DFT results

Within r2SCAN+U, Be4Al5Mo3O16 (space group Pm) is found to have a density of 4.61 g/cm³ and an energy above competing phases of 13 meV/atom.
GdH2Cl (space group R-3m) was studied in r2SCAN+rVV10, where its density equals 5.45 g/cm³, its energy above competing phases equals -21 meV/atom and its cohesive energy equals 3.98 eV/atom.
Within PBEsol, Mg2TiSnO6 (space group R3) is found to have a density of 4.794 g/cm³, a mean distance to the nearest neighbour of 1.974 Å, a lattice constant a of 5.171 Å, a lattice constant c of 13.96 Å, a mean distance from Ti to its 6 nearest neighbours of 1.989 Å and a mean distance from Sn to its 6 nearest neighbours of 2.087 Å.
Within r2SCAN+rVV10, PbSn2Br6 (space group C2/m) is found to have a density of 5.37 g/cm³, an energy above competing phases of 13 meV/atom and a cohesive energy of 3.00 eV/atom.
Co5Pt (space group R32) was studied in r2SCAN, where its density equals 11.68 g/cm³, its energy above competing phases equals 51 meV/atom, its cohesive energy equals 4.91 eV/atom and its states at Fermi level equals 0.68 per eV per atom.
Gd2ONF (space group P-3m1) was studied in r2SCAN, where its density equals 8.25 g/cm³ and its cohesive energy equals 6.41 eV/atom.
beta′-AgCd was studied in r2SCAN, where its density equals 9.77 g/cm³, its energy above competing phases equals -8 meV/atom and its states at Fermi level equals 0.24 per eV per atom.
La2AcNpO8 (space group P21/m) was studied in r2SCAN, where its density equals 7.14 g/cm³, its energy above competing phases equals 104 meV/atom and its cohesive energy equals 6.55 eV/atom.
Within r2SCAN+rVV10, Na3Bi4Sb (space group P4/mmm) is found to have a density of 7.34 g/cm³, an energy above competing phases of 67 meV/atom, a cohesive energy of 2.28 eV/atom and a states at Fermi level of 0.41 per eV per atom.
RbBrO3 (space group R3m) was studied in r2SCAN, where its density equals 3.94 g/cm³, its energy above competing phases equals 134 meV/atom and its cohesive energy equals 2.80 eV/atom.
Al9O3N7 (space group R3m) was studied in r2SCAN, where its density equals 3.39 g/cm³, its energy above competing phases equals 76 meV/atom and its cohesive energy equals 5.91 eV/atom. In the lab, Al9O3N7 (27R, R-3m) shows a density of 3.26 g/cm³ (calculated from lattice parameters).
Within r2SCAN, cubic rubidium perchlorate (space group F-43m) is found to have a density of 2.79 g/cm³, an energy above competing phases of 53 meV/atom and a cohesive energy of 2.94 eV/atom. Experimentally, RbClO4 (Pnma) has a density of 3.04 g/cm³ (298 K).
CuP2O6 (space group I-42d) was studied in r2SCAN, where its density equals 3.01 g/cm³, its energy above competing phases equals 28 meV/atom and its cohesive energy equals 5.02 eV/atom.
Within r2SCAN, Hf6C5 (space group P-3m1) is found to have a density of 12.57 g/cm³, a cohesive energy of 7.91 eV/atom and a states at Fermi level of 0.33 per eV per atom.
Within r2SCAN+U, Ba2NiIrO6 (space group Fm-3m) is found to have a density of 7.90 g/cm³.
KWO2N (space group Pmc21) was studied in r2SCAN+rVV10, where its density equals 6.91 g/cm³, its energy above competing phases equals 34 meV/atom and its cohesive energy equals 5.74 eV/atom.
Zn6Ge3Se5S7 (space group P2221) was studied in r2SCAN, where its density equals 4.38 g/cm³, its energy above competing phases equals 15 meV/atom and its cohesive energy equals 3.25 eV/atom.
Bi2Sb4Te3 (space group P-3m1) (no spin) was studied in r2SCAN, where its density equals 6.95 g/cm³, its cohesive energy equals 2.53 eV/atom and its states at Fermi level equals 0.049 per eV per atom.
wurtzite ZnSe (space group P63mc) was studied in PBEsol, where its density equals 5.345 g/cm³, its mean distance to the nearest neighbour equals 2.441 Å, its lattice constant a equals 3.980 Å, its lattice constant c equals 6.540 Å and its shortest distance from Zn to another atom equals 2.441 Å. Measurements on ZnSe (P63mc) find a density of 5.26 g/cm³ (wurtzite, 300 K) and a = 3.98, c = 6.53 Å (wurtzite).
Rb2GaTa3O10 (space group Cm) was studied in r2SCAN, where its density equals 6.43 g/cm³ and its cohesive energy equals 6.30 eV/atom.
ThCo2Si2 (space group I4/mmm) was studied in PBE, where its density equals 8.57 g/cm³, its cohesive energy equals 5.89 eV/atom and its states at Fermi level equals 0.62 per eV per atom.
CeRu6B5 (space group P-6) was studied in r2SCAN, where its density equals 9.44 g/cm³, its cohesive energy equals 6.34 eV/atom and its states at Fermi level equals 0.542 per eV per atom.
ZnSb (zinc monoantimonide) (space group P4/nmm) was studied in r2SCAN+rVV10, where its density equals 6.76 g/cm³, its energy above competing phases equals 146 meV/atom, its cohesive energy equals 2.15 eV/atom and its states at Fermi level equals 0.39 per eV per atom. In the lab, ZnSb (orthorhombic, Pbca) shows a density of 6.33 g/cm³ (298 K).
Within r2SCAN, KHgSb (space group P63/mmc) is found to have a density of 5.78 g/cm³, an energy above competing phases of -74 meV/atom, a cohesive energy of 1.75 eV/atom and a states at Fermi level of 0.03 per eV per atom.